Computed values

Compound, Space group, Functional, Result
tetragonal PdPtS2, I4_122, WC, unit cell volume (16 atoms) 296.8 Å³
Ca2Os9B6, P6/mmm, GGA-PBE, cell volume V 240.7 Å³; number of atoms in the cell 17
tetragonal AgSbSn2, P4/mmm, SCAN+rVV10, unit cell volume 95.81 Å³; number of formula units Z 1
D022 niobium trialuminide, I4/mmm, r²SCAN, volume of the unit cell 126.1 Å³; number of formula units Z 2
CaRh3GaGe, P-6m2, LDA, unit cell volume (6 atoms) 98.77 Å³; volume per atom 16.46 Å³
Tl2Ga2AlAs5, I-4m2, HISS, unit cell volume (20 atoms) 501.6 Å³
orthorhombic IrCuAl, Fmmm, MACE-MPA-0 (machine-learned potential), cell volume 336.7 Å³; number of formula units Z 8
monoclinic Sc3InN4, C2/m, PET-OMat-S (machine-learned potential), unit cell volume 190.4 Å³; number of atoms in the cell 16
monoclinic Pb3SnSe4, C2/m, MS0, volume of the unit cell (Z = 2) 458.3 Å³
triclinic In3TaO7, P-1, r²SCAN, cell volume 271.5 Å³; number of atoms in the cell 22
orthorhombic Ta2WMo2, Fmmm, EAM (force field), volume of the unit cell (Z = 4) 331.1 Å³
orthorhombic Cu2GeSiTe4, Fmm2, r²SCAN+rVV10, cell volume V 866.6 Å³; number of formula units Z 4
V2Cr4C3P3, C2/c, r²SCAN, unit cell volume 524.2 Å³; number of formula units Z 4
hexagonal Zn2Mo3O8, P6_3mc, r²SCAN+U, unit cell volume 286.0 Å³; number of formula units Z 2; volume per atom 11.00 Å³
cubic ErNiAs, F-43m, HSE06, unit cell volume 218.1 Å³; number of formula units Z 4
hexagonal Pb4SSe3, P-6m2, PET-OMat-S (machine-learned potential), conventional cell volume (8 atoms) 287.2 Å³; volume per atom 35.90 Å³